First-principles data

Formula & Space group & Functional & Result \\
\hline
ScHf5Zr6 & Cmmm & r²SCAN & states at Fermi level with spin-orbit coupling 1.42 per eV per atom; cohesive energy with spin-orbit coupling 5.56 eV/atom \\
Hf4ZnC2P & P-6m2 & r²SCAN & states at Fermi level with spin-orbit coupling 0.44 per eV per atom; cohesive energy with spin-orbit coupling 6.43 eV/atom \\
Ir3Sn2Ge2 & C2/m & r²SCAN & states at Fermi level with spin-orbit coupling 0.52 per eV per atom \\
ScAgAu3 & Cm & r²SCAN & states at Fermi level with spin-orbit coupling 0.29 per eV per atom \\
ThAsSe & P4/nmm & r²SCAN & states at Fermi level with spin-orbit coupling 0.33 per eV per atom \\
HfCrSb4 & Cm & r²SCAN & states at Fermi level with spin-orbit coupling 0.47 per eV per atom \\
TaFe2Pt9 & P4/mmm & r²SCAN & states at Fermi level with spin-orbit coupling 0.48 per eV per atom; cohesive energy with spin-orbit coupling 5.70 eV/atom \\
UAsSe & P4/nmm & r²SCAN & states at Fermi level with spin-orbit coupling 0.55 per eV per atom \\